rhombohedral WHgCs$_2$Cl$_6$ [R-3m, #166] was studied in r²SCAN+U+rVV10, where its W-site μ$_{spin}$ magnitude (incl. SOC) equals 1.22 μB. cubic PdYb [Pm-3m, #221] was studied in r²SCAN, where its Yb-site μ$_{spin}$ magnitude (incl. SOC) equals 0.21 μB. tetragonal Pt$_{14}$CrW [P4/mmm, #123] was studied in r²SCAN, where its Cr-site μ$_{spin}$ magnitude (incl. SOC) equals 3.02 μB. Within r²SCAN+U, monoclinic PuTl$_2$RbBr$_6$ [P2$_1$/c, #14] is found to have a Pu-site μ$_{spin}$ magnitude (incl. SOC) of 4.64 μB and a total m$_s$ (with SOC) of 4.85 μB per formula unit. monoclinic Pt$_2$Pd$_3$Fe$_4$ [C2/m, #12] was studied in r²SCAN, where its Fe-site μ$_{spin}$ magnitude (incl. SOC) equals 3.30 μB, its Pd-site μ$_{spin}$ magnitude (incl. SOC) equals 0.32 μB, its Pt-site μ$_{spin}$ magnitude (incl. SOC) equals 0.41 μB and its total m$_s$ (with SOC) equals 14.39 μB per formula unit. Within r²SCAN+U, Co2FePaO6 [R3] is found to have a Co-site μ$_{spin}$ magnitude (incl. SOC) of 2.54 μB, a Fe-site μ$_{spin}$ magnitude (incl. SOC) of 3.99 μB and a total m$_s$ (with SOC) of 4.99 μB per formula unit. Within r²SCAN+U, rhombohedral AmMn$_3$Ba$_4$O$_{12}$ [R-3m, #166] is found to have a Mn-site μ$_{spin}$ magnitude (incl. SOC) of 2.58 μB and an Am-site μ$_{spin}$ magnitude (incl. SOC) of 4.24 μB. tetragonal Tl$_3$EuSr$_2$ [P4/mmm, #123] was studied in r²SCAN, where its Eu-site μ$_{spin}$ magnitude (incl. SOC) equals 6.89 μB. TlCaCo2Cl8 [P-1] was studied in r²SCAN+U+rVV10, where its Co-site μ$_{spin}$ magnitude (incl. SOC) equals 2.68 μB. Within r²SCAN+rVV10, monoclinic IrBiF$_8$ [P2$_1$/m, #11] is found to have an Ir-site μ$_{spin}$ magnitude (incl. SOC) of 0.78 μB. Within r²SCAN+rVV10, monoclinic Np$_2$PaTl$_3$S$_6$ [C2/m, #12] is found to have a Pa-site μ$_{spin}$ magnitude (incl. SOC) of 0.98 μB, a Np-site μ$_{spin}$ magnitude (incl. SOC) of 3.53 μB and a total m$_s$ (with SOC) of 9.59 μB per formula unit. Within r²SCAN+U, rhombohedral UBe$_2$CsF$_8$ [R32, #155] is found to have a U-site μ$_{spin}$ magnitude (incl. SOC) of 2.38 μB and a total m$_s$ (with SOC) of 2.90 μB per formula unit.